First-principles data

With r²SCAN+rVV10, we obtain for GdBi₁₅Te₁₅Se₁₆S [P1] (remark: the magnetic order is undecided) a site magnetic moment (max.) of 7.00 Bohr magnetons, a magnetization of 0.05 T and a ferromagnetic stabilization energy relative to the lowest competing magnetic order of 0.0 meV per magnetic atom.

Calculations on Mn₂VS₃ [Cmcm] with r²SCAN+rVV10 yield a site magnetic moment (max.) of 4.20 Bohr magnetons, a magnetization of 0.00 T and a ferromagnetic stabilization energy relative to the lowest competing magnetic order of -229 meV per magnetic atom.